Computed values

At the HSEsol level, YZrSnC in P-3m1 shows a unit-cell volume (8 atoms) of 155.7 Å³ and a volume per atom of 19.46 Å³.